Computed values

With DFT (r2SCAN), we obtain for Ti9Ta4Al11 (No. 65) a Ti 3d electron count per atom (filled states) of 3.0, a centroid of the occupied Ti 3d PDOS (EF = 0) of -1.51 eV, a Ta 5d electron count per atom (filled states) of 4.2, a centroid of the occupied Ta 5d PDOS (EF = 0) of -2.18 eV, an Al 3p electron count per atom (filled states) of 2.4 and a centroid of the occupied Al 3p PDOS (EF = 0) of -3.21 eV. Calculations on Ta6FeGa2 (P-62m) with DFT (r2SCAN) yield a Ga 4p electron count per atom (filled states) of 2.5 and a centroid of the occupied Ga 4p PDOS (EF = 0) of -3.06 eV. With DFT (r2SCAN), we obtain for Co3NiSb12 (No. 148) a Co 3d electron count per atom (filled states) of 8.0, a centroid of the occupied Co 3d PDOS (EF = 0) of -2.20 eV, a Ni 3d electron count per atom (filled states) of 8.9, a centroid of the occupied Ni 3d PDOS (EF = 0) of -2.88 eV, a Sb 5s electron count per atom (filled states) of 1.7 and a centroid of the occupied Sb 5s PDOS (EF = 0) of -9.78 eV. With r²SCAN+rVV10, we obtain for Ba3PtAs4 (No. 71) an As 4p electron count per atom (filled states) of 4.2 and a centroid of the occupied As 4p PDOS (EF = 0) of -2.86 eV.